Formula, Symmetry, Functional, Result
21H-SiC, "P3m1, trigonal", r2SCAN+D3(BJ), conventional cell volume (42 atoms) 429.8 Å³
CaSb2TiO6, R3, GGA-PBEsol, conventional cell volume (hexagonal axes) 432.7 Å³; number of atoms in the cell 30; volume per atom 14.42 Å³